crystal & symmetry & system & method & cutoff frequency for 50% of the phonon heat transport in 100 nm grains [cm⁻¹] & cutoff frequency for 90% of the phonon heat transport in 100 nm grains [cm⁻¹] \\
\hline
O$_6$Pd$_2$Sn & C2/m, #12 & at 300 K & r²SCAN+rVV10 & 151 & 256 \\
rhodochrosite (MnCO3) & R-3c & at 300 K & r²SCAN+U & 107 & 220 \\
Ga$_3$K & I$\bar{4}$m2, #119 & at 600 K & DFT (r2SCAN) & 37 & 92 \\
BaO$_6$PdTe & P312, #149 & at 300 K & DFT (r2SCAN) & 87 & 279 \\
Cr$_4$InNiS$_8$ & F$\bar{4}$3m, #216 & at 300 K & DFT (r2SCAN) & 74 & 190 \\
K$_2$NiP$_2$ & Cmcm, #63 & at 300 K & DFT (r2SCAN) & 54 & 116 \\
AlAsSSi & P3m1, #156 & at 600 K & r²SCAN+rVV10 & 88 & 157 \\
Ba$_3$Hf$_2$O$_9$Zr & P$\bar{3}$m1, #164 & at 300 K & DFT (r2SCAN) & 120 & 303 \\
MgHfN2 & R-3m & at 600 K & DFT (r2SCAN) & 132 & 368 \\
monoclinic double perovskite strontium cobalt tungstate & - & at 300 K & r²SCAN+U & 71 & 357 \\
Cu$_3$La$_3$Sb$_4$ & I$\bar{4}$3d, #220 & at 600 K & DFT (r2SCAN) & 52 & 120 \\
FeAl2TeO8 & Cmmm & at 600 K & r²SCAN+U & 166 & 431 \\
Ba$_4$P$_4$Sn & P4$_2$/nmc, #137 & at 600 K & r²SCAN+rVV10 & 31 & 79 \\